Computed values

[DFT-r2SCAN] Ag2Au8In [C2/m, No. 12]: density of states at the Fermi energy including spin-orbit interaction = 0.27 per eV per atom
[DFT-HSE06] Ti3Ru [Fm-3m, No. 225], (110) facet, film thickness 11.0 Å (remark: doubtful: the cells may be in different spin or electronic states, so their differences needn't come from the stated change): N(E) within ~0.2 eV of EF = 0.414 states/eV per atom, spin polarization P close to the Fermi level = 6.41 %, maximum local spin moment = 1.593 Bohr magnetons
[HSE06 with spin–orbit coupling] Y2CH2 [P-3m1, No. 164], mobile electrons: peak thermoelectric power factor per relaxation time at room temperature = 7.2 ×10¹⁰ W/(m K² s), peak thermoelectric power factor per relaxation time at 600 K = 26 ×10¹⁰ W/(m K² s), peak thermoelectric power factor per relaxation time at 900 K = 47 ×10¹⁰ W/(m K² s)
[PET-OMat-S (machine-learned potential)] W2V4C5Si [P3m1, No. 156]: lowest q = 0 optical phonon frequency ν_opt (minus sign if imaginary) = 60.59 cm-1
[r²SCAN+rVV10] K6O2IBr [P4/mmm, No. 123]: ΔHf = -1.48 eV/atom
[HSE06 with spin–orbit coupling] Sc2Se3 [Fddd, No. 70]: Seebeck coefficient at zero doping and 600 K with 1/τ(E) ∝ DOS(E) = 342 uV/K, Seebeck coefficient at zero doping and 900 K with 1/τ(E) ∝ DOS(E) = 210 uV/K
[DFT-r2SCAN] Sr2ErReO6 [Fm-3m] (remark: 4f levels left out): M_tot (excl. 4f) = 2 μB per formula unit, magnetic polarization J with 4f moments omitted = 0.17 T, Fermi-level spin polarization in percent (4f moments excluded) = 100
[r²SCAN+rVV10] BiAsSe [Pnma, No. 62], at a temperature of 300 K: κL,a = 1.6 W/(m K), b-direction phonon thermal conductivity kph = 4.6 W/(m K), κL,c = 1.2 W/(m K)
[DFT-r2SCAN] V6Mo5Ir [Immm]: D(EF) = 0.51 per eV per atom
[HSE12s] CsRb3Cd4O2Se4 [P1]: calculated VBM–CBM gap = 2.52 eV
[r²SCAN+rVV10] I4/mcm Mo2B(211) on Pm-3m SrZrO3(100): shortest distance across the interface = 2.14 Å, interface dipole barrier = 2.07 eV
[DFT-HSE06] SnGeO4 [I4_1md, No. 109]: magnetic moment per atom = 0.00 μB per atom
[DFT-r2SCAN] YMg2Zn [Cmcm, No. 63]: modulus of rigidity = 27.5 GPa, elastic modulus = 70.4 GPa, transverse contraction ratio = 0.28, mass density = 3.71 g/cc, inverse volume compressibility = 52.7 GPa, elastic anisotropy (universal index) = 5.3
[r²SCAN with HSE06 band edges] MgAl2SiN4 [I-42m, No. 121], substitutional Sc on the Mg site (remark: further charges may be stable): charge-state transition level (+/0) referenced to the VBM = 4.05 eV, charge-state transition level (+/0) under the CBM = 0.43 eV
[DFT-r2SCAN] YScRu4 [F-43m, No. 216]: plasma frequency = 4.06 eV, rms band velocity at the Fermi level = 3.69 ×10⁵ m/s, ρλ = 12.3 ×10⁻¹⁶ Ω m², spin polarization of the current = -26 %
[r²SCAN+U] UV3O10 [P-1, No. 2]: m*_DOS (electrons) = 9.5 m_e, NC (300 K) = 7.4e+20 cm^-3, splitting between the lowest CB and the next like-spin CB = 0.00 eV, mh* = 17 m_e, m*_DOS,h = 14 m_e, NV (300 K) = 1.3e+21 cm^-3
[r²SCAN with HSE06 band edges] alumotantite (AlTaO4), H interstitial, defect formation energy minimized over growth conditions (remark: further charges may be stable): formation energy in the +1 charge state with the Fermi level at the valence band maximum = -2.42 eV, formation energy in the 0 charge state with the Fermi level at the valence band maximum = 2.04 eV, formation energy in the -1 charge state with the Fermi level at the valence band maximum = 7.33 eV
[DFT-r2SCAN] MnCo4Ga5 [P4/mmm], (001) surface, ending in Mn over Ga and, on the other side, ending in Ga over Co, Ga, Co, Ga, Co, Ga and Co: avg. surface energy γs = 1.59 J m-2, mean direction-averaged surface stress (tensile positive) = 1.3 N/m
[r²SCAN+rVV10] La2ZnSnSe5 [Cmc2_1, No. 36]: hole effective mass along the c axis = 0.61 m_e, m*h,a = 0.71 m_e, mh* along b = 0.74 m_e
[DFT-r2SCAN] Pd8P2Te [C2/m]: Vzz(P) = 2.18 ×10²¹ V/m², asymmetry parameter η of the P EFG tensor = 0.68, Vzz(Te) = 9.26 ×10²¹ V/m², asymmetry parameter η of the Te EFG tensor = 0.65
[RPA@r²SCAN] V3Si [Pm-3m, No. 221]: ΔHf = -0.31 eV/atom [expt.: V3Si (Pm-3n): formation enthalpy = -150.62 kJ/mol (298 K)]
[DFT-r2SCAN] Sr3VN3 [Cmcm, No. 63]: ΔHf = -1.10 eV/atom
[DFT-r2SCAN] Zr6NbBi2 [P-62m]: 450 nm reflectance = 48 %, 550 nm reflectance = 53 %, 633 nm reflectance = 57 %, 650 nm reflectance = 59 %
[DFT-r2SCAN] IrPtZn5 [P4/mmm, No. 123]: CIELAB lightness L* = 83, CIELAB a* = -1, b* value = 7, C*ab = 7
[r²SCAN+rVV10] Y3As2 [P-3m1]: average atomic basin volume of yttrium from Bader analysis = 22.8 Å^3, average atomic basin volume of arsenic from Bader analysis = 34.0 Å^3
[DFT-r2SCAN] Rb2AgRhF6 [Fm-3m]: calculated VBM–CBM gap = 2.02 eV
[r²SCAN+rVV10] NiMnSb(110)/AgGaSe2(101): shortest distance across the interface = 2.35 Å, interface dipole barrier = -0.23 eV
[DFT-r2SCAN] TaGa2Al [I4/mmm, No. 139]: density of states at the Fermi energy including spin-orbit interaction = 0.14 per eV per atom
[DFT-r2SCAN] YPd4In2Ga [R-3m, No. 166]: wavelength of the reflectance dip = 400 nm, reflectance at the local minimum of the reflection spectrum = 40 %
[r²SCAN+rVV10 with HSE06 band edges] rhombohedral CuAlO2(01-12) grown on AgI(100): hole barrier from CuAlO2 into AgI = -0.441 eV, electron barrier from AgI into CuAlO2 = 0.780 eV
[r²SCAN+rVV10] NiIn2SnTe [P4/mmm]: 11 component of the elastic stiffness tensor in Voigt notation = 119 GPa, 12 component of the elastic stiffness tensor in Voigt notation = 35.2 GPa, 13 component of the elastic stiffness tensor in Voigt notation = 41.7 GPa, 33 component of the elastic stiffness tensor in Voigt notation = 120 GPa, 44 component of the elastic stiffness tensor in Voigt notation = 31.0 GPa, 66 component of the elastic stiffness tensor in Voigt notation = 18.7 GPa
[DFT-HSE06] α-Ga2O3 [R-3c], +1.2% biaxial strain in the (10-10) plane (remark: doubtful): hole effective mass mh* harmonically averaged over directions = 1.200 m_e